First-principles data

CdGaNd (P-62m) | r2SCAN (remark: metallic, and in good metals electrons carry most of the heat) | B/G ratio: 1.50 | speed of sound (longitudinal): 4.11 km/s | transverse speed of sound: 2.44 km/s | vm: 2.70 km/s | ΘD: 280 K | amorphous limit of the lattice thermal conductivity: 0.61 W/m·K
Ba₄O₁₂RhTi₃ (P3m1) | r2SCAN | Fermi-level density of states: 0.21 per eV per atom
Hf2ZrPt9 (P4/mmm) | r2SCAN | calculated Eg^SOC: 0.00 eV
BaCl2·H2O (Pnma), S on Cl's site, site 4c at 0.38 0.25 0.83 | r2SCAN with HSE06 band edges (remark: further charges may be stable) | unpaired electron count at charge +3: 0.00 | unpaired electron count at charge +1: 0.00 | unpaired electron count at charge 0: 1 | unpaired electron count at charge -1: 0.00